Ba2Ir2Al7Cd [P2/m]
functional: DFT (r2SCAN)
Cd-site bond length averaged over the 2 nearest neighbours: 2.642 Å

CdSc2CSn [P4/mmm]
functional: DFT-PBEsol
remark: doubtful
Cd-site bond length averaged over the 2 nearest neighbours: 2.227 Å